{"compound": "bismuth oxyselenide", "space_group": "I4/mmm, tetragonal", "method": "r2SCAN", "remark": "no self-trapped carrier was found", "energy gain on self-trapping of an excess electron [eV]": 0.00, "self-trapping energy of a metal- or metalloid-centered electron polaron [eV]": 0.00}
{"compound": "Ta2GaGe", "space_group": "R3m, rhombohedral", "method": "HSE06", "remark": "without LO-TO splitting", "highest-frequency Γ mode without LO–TO splitting [cm^-1]": 238}
{"compound": "Sr7Mn6O18(O2)", "space_group": "Amm2, orthorhombic", "method": "r2SCAN", "atomic volume [Å3/atom]": 12.7}
{"compound": "Hf6CNO", "space_group": "P312, trigonal", "system": "uniaxially strained by -1.5% along [1-100]", "method": "MS-B86bl", "density of states within about 0.2 eV of the Fermi energy [states/eV per atom]": 0.654}
{"compound": "HfAl4C4", "space_group": "R-3m, rhombohedral", "system": "temperature: 300", "method": "HSE06", "largest eigenvalue of the κ_l tensor at 300 K (HSE06 + BTE) [W/mK]": 26.69, "average lattice thermal conductivity without isotope scattering at 300 K from the Boltzmann transport equation using HSE06 [W/mK]": 21.16, "4-phonon scattering normalised by total scattering for heat-transporting modes at 300 K (phonon Boltzmann equation, HSE06 hybrid DFT) [%]": 3.2, "HSE06 BTE mean free path Λ_50 at 50% thermal conductivity accumulation at 300 K [nm]": 33.5, "a-axis lattice thermal conductivity at 300 K (BTE, HSE06) [W/mK]": 26.69, "HSE06-BTE κ_l ∥ b at 300 K [W/mK]": 26.69}
{"compound": "2H-molybdenum(IV) selenide", "system": "Fe on the Mo site (Fe(Mo))", "method": "HSE06", "remark": "further charges may be stable", "acceptor level (0/-) above E_v [eV]": 0.72, "acceptor level (0/-) below E_c [eV]": 0.69, "double acceptor level (-/2-) above E_v [eV]": 1.02, "double acceptor level (-/2-) below E_c [eV]": 0.39}
{"compound": "Pb3SSe2", "space_group": "P-3m1", "method": "PBEsol", "formation energy per atom [eV per atom]": -0.54}
{"compound": "Rb2Na2Pb4SbAs3", "space_group": "Cm, monoclinic", "system": "biaxial ε_∥ = +1%, (001) plane", "method": "TPSS", "computed bandgap [eV]": 0.33}